Computed values

With PBEsol, we obtain for white tin (Sn) (+3% biaxial strain in the (001) plane) an intrinsic resistivity at 300 K of 11.6 uOhm cm. Experiment gives unstrained Sn (white, I41/amd) a resistivity of 11 μΩ cm (298 K). Calculations on YBr3 [P6_3/mmc] with r2SCAN+D4 yield a calculated band gap Eg of 3.64 eV. Calculations on Os2LuGe2 [I4/mmm] with r2SCAN yield a calculated density of 13.39 g cm⁻³, an E_coh of 6.03 eV/atom and a density of states at the Fermi level of 0.56 per eV per atom. With r2SCAN, we obtain for VZnLiO4 [R3] an atomic volume of 12.9 A^3/atom. Calculations on HgNa2Te [Fm-3m] with r2SCAN yield a calculated density of 5.65 g cm⁻³ and an E_coh of 2.00 eV/atom. Calculations on zincblende BP [F-43m] (at 8 GPa) with PBEsol yield an average electron effective mass of 0.31 m_e. When BP (zincblende, F-43m) at ambient pressure is measured, the electron mass is 0.67 m_e (300 K). Calculations on Rh2SrSi2 [I4/mmm] with r2SCAN yield an atomic volume of 18.0 A^3/atom. With HSE06, we obtain for CaGaSiN3 [Cm] a total magnetic moment per atom of 0.00 μB/atom.